First-principles data

| Compound | Space group | Method | Conventional cell volume (hexagonal axes) [Å³] | Number of atoms in the cell |
|---|---|---|---|---|
| RbBiS<sub>2</sub> | R3m, No. 160 | PBEsol | 337.4 | 12 |